Calculated properties

Compound  Symmetry  Method  Computed smallest same-k valence-to-conduction gap with SOC [eV]
Pb3CdI2Cl6  C2/m  r2SCAN+rVV10  2.40